Compound & Symmetry & Functional & Remark & Result \\
\hline
Cs2Sc2ZrS6 & C2/m & r2SCAN+rVV10 & - & volume of the conventional unit cell 597.3 Å³; number of atoms in the cell 22 \\
tetragonal CaY2Ru & P4/mmm & DFT (PBEsol) & - & volume of the conventional unit cell 109.2 Å³; number of formula units Z 1 \\
cubic ordered Al0.75Ga0.25As & P-43m & PBEsol+D3(BJ) & - & volume of the conventional unit cell 181.1 Å³; number of atoms in the cell 8 \\
trigonal RbNpAu2Sb2 & P-3m1 & r2SCAN+rVV10 & - & volume of the conventional unit cell (6 atoms) 175.4 Å³; volume per atom 29.23 Å³ \\
tetragonal U2Cu4Bi5 & I4/mmm & PBEsol+D3(BJ) & not the ground state & volume of the conventional unit cell (22 atoms) 464.6 Å³ \\
orthorhombic Sc2CoCuSn2 & Pmc2_1 & r2SCAN meta-GGA & - & volume of the conventional unit cell (Z = 2) 225.7 Å³ \\
Cu3BeO4 & P42/mmc & PBE0 & - & volume of the conventional unit cell (Z = 2) 155.8 Å³ \\
orthorhombic Bi2O3 & Fdd2 & DFT-LDA & - & volume of the conventional unit cell (Z = 8) 924.9 Å³ \\